[r2SCAN] Hg₃Zn₅Be₂Te₁₀ [Pm]: unit-cell volume (20 atoms) = 586.5 Å³
[r2SCANh] Ta₂La₂N₅F [Cm]: unit-cell volume (20 atoms) = 271.0 Å³